Within DFT (PBEsol), Al2AsIn3Sb4 (#160) is found to have a volume of the conventional unit cell (hexagonal axes) of 931.3 Å³, a number of formula units Z of 3 and a volume per atom of 31.04 Å³.
carbon dioxide (#180) was studied in PET-OMat-S (machine-learned potential), where its conventional cell volume (9 atoms) equals 74.49 Å³ and its volume per atom equals 8.277 Å³.
Within r²SCAN+rVV10, RuBi4Br2 (C2/m) is found to have a unit cell volume of 879.8 Å³ and a number of formula units Z of 4.
Co3Ag2Al (C2/m) was studied in SevenNet-0 (machine-learned potential), where its cell volume V (12 atoms) equals 161.2 Å³ and its volume per atom equals 13.44 Å³.
Within PET-OMat-S (machine-learned potential), Hf3Si3N8 (R3) is found to have a unit cell volume (hexagonal axes, 42 atoms) of 497.8 Å³.
InIrRhTi (#119) was studied in rSCAN, where its cell volume (Z = 2) equals 124.9 Å³.
Y2Ni2Hg (Cmmm) was studied in DFT (r2SCAN), where its conventional cell volume equals 199.0 Å³ and its number of formula units Z equals 2.
Within r²SCAN+U, brownmillerite (tetracalcium aluminoferrite) is found to have a volume of the unit cell of 432.4 Å³ and a number of formula units Z of 4.
Within DFT (r2SCAN), Cd3MgO4 (#166) is found to have a conventional cell volume (hexagonal axes) of 290.9 Å³ and a number of formula units Z of 3.
Within DFT (r2SCAN), AlGaO3 (#33) is found to have a unit cell volume of 381.2 Å³ and a number of atoms in the cell of 40.
Ag3Cs3Sb2 (#166) was studied in DFT (r2SCAN), where its volume of the conventional unit cell (hexagonal axes) equals 906.0 Å³ and its number of formula units Z equals 3.
Within DFT (PBE), Pb2HfTiO6 (P4/mmm) is found to have a cell volume V of 134.6 Å³, a number of formula units Z of 1 and a volume per atom of 13.46 Å³.